First-principles data

We ran r2SCAN+rVV10 on leiteite zinc metaarsenite and found that its second-order elastic constant C44 is 12.7 GPa, its second-order elastic constant C55 is 18.1 GPa, its second-order elastic constant C66 is 31.1 GPa, its second-order elastic constant C15 is -3.9 GPa, its second-order elastic constant C25 is 1.1 GPa and its second-order elastic constant C35 is -3.0 GPa.
We ran DFT (r2SCAN) on ordered Sn₀.₅Ge₀.₂₅Si₀.₂₅ (I4̄2d, #122) and found that its second-order elastic constant C11 is 97.1 GPa, its second-order elastic constant C12 is 40.4 GPa, its second-order elastic constant C13 is 40.6 GPa, its second-order elastic constant C33 is 97.1 GPa, its second-order elastic constant C44 is 49.1 GPa and its second-order elastic constant C66 is 49.0 GPa.
When Zn₂RhZr₃ (P4/mmm, #123) is calculated with DFT (r2SCAN), the second-order elastic constant C11 is 172 GPa, the second-order elastic constant C12 is 119 GPa, the second-order elastic constant C13 is 110 GPa, the second-order elastic constant C33 is 161 GPa, the second-order elastic constant C44 is 41.5 GPa and the second-order elastic constant C66 is 64.3 GPa.
When InSc₂B₂ (Cmmm, #65) is calculated with DFT (r2SCAN), the second-order elastic constant C44 is 120 GPa, the second-order elastic constant C55 is 128 GPa and the second-order elastic constant C66 is 123 GPa.
We ran DFT (r2SCAN) on AgMg₅Y (Cmcm, #63) and found that its second-order elastic constant C11 is 87.1 GPa, its second-order elastic constant C12 is 30.3 GPa, its second-order elastic constant C13 is 38.9 GPa, its second-order elastic constant C22 is 76.8 GPa, its second-order elastic constant C23 is 40.3 GPa and its second-order elastic constant C33 is 54.3 GPa.
When SnScF₇ (P2₁, #4) is calculated with DFT (r2SCAN), the second-order elastic constant C46 is 8.6 GPa.
When Al₅Cu₅Sr₂ (Amm2, #38) is calculated with DFT (r2SCAN), the second-order elastic constant C11 is 148 GPa, the second-order elastic constant C12 is 30.7 GPa, the second-order elastic constant C13 is 62.2 GPa, the second-order elastic constant C22 is 127 GPa, the second-order elastic constant C23 is 50.8 GPa and the second-order elastic constant C33 is 116 GPa.
We ran r2SCAN+rVV10 on C22H32S4 (P-1) and found that its second-order elastic constant C45 is 1.0 GPa, its second-order elastic constant C46 is 0.6 GPa and its second-order elastic constant C56 is 3.2 GPa.
When Mg4RhPtSi2 (P-6m2) is calculated with DFT (r2SCAN), the second-order elastic constant C11 is 246 GPa, the second-order elastic constant C12 is 105 GPa, the second-order elastic constant C13 is 38.8 GPa, the second-order elastic constant C33 is 143 GPa and the second-order elastic constant C44 is 66.1 GPa.
When NaClO₄·H₂O (C2/c, #15) is calculated with DFT (r2SCAN), the second-order elastic constant C44 is 5.9 GPa, the second-order elastic constant C55 is 11.0 GPa, the second-order elastic constant C66 is 9.0 GPa, the second-order elastic constant C15 is -2.6 GPa, the second-order elastic constant C25 is -5.6 GPa and the second-order elastic constant C35 is -3.0 GPa.
We ran r2SCAN+rVV10 on C₁₀H₆Cl₂N₂S₂ (P1̄, #2) and found that its second-order elastic constant C45 is 1.1 GPa, its second-order elastic constant C46 is -1.8 GPa and its second-order elastic constant C56 is 0.7 GPa.
When Ga₈FeEr₂ (P4/mmm, #123) is calculated with DFT (r2SCAN), the second-order elastic constant C11 is 160 GPa, the second-order elastic constant C12 is 30.7 GPa, the second-order elastic constant C13 is 48.0 GPa, the second-order elastic constant C33 is 159 GPa, the second-order elastic constant C44 is 50.4 GPa and the second-order elastic constant C66 is 46.5 GPa.
When C₁₁H₁₁ClN₂Sn (P1̄, #2) is calculated with r2SCAN+rVV10, the second-order elastic constant C11 is 13.9 GPa, the second-order elastic constant C12 is 8.1 GPa, the second-order elastic constant C13 is 7.4 GPa, the second-order elastic constant C22 is 19.7 GPa, the second-order elastic constant C23 is 9.8 GPa and the second-order elastic constant C33 is 21.8 GPa.
We ran r2SCAN+U on TiIn₂F₆ (P3̄m1, #164) (remark: elastically unstable) and found that its second-order elastic constant C11 is 23.3 GPa, its second-order elastic constant C12 is 33.9 GPa, its second-order elastic constant C13 is 15.0 GPa, its second-order elastic constant C33 is 38.2 GPa, its second-order elastic constant C44 is 13.6 GPa and its second-order elastic constant C14 is -0.1 GPa.
We ran r2SCAN+rVV10 on C₆H₁₀Cl₂N₂O (P1̄, #2) and found that its second-order elastic constant C45 is -3.3 GPa, its second-order elastic constant C46 is -1.8 GPa and its second-order elastic constant C56 is 1.7 GPa.
When TaTiLaO₆ (Pna2₁, #33) is calculated with DFT (r2SCAN), the second-order elastic constant C44 is 104 GPa, the second-order elastic constant C55 is 71.2 GPa and the second-order elastic constant C66 is 93.8 GPa.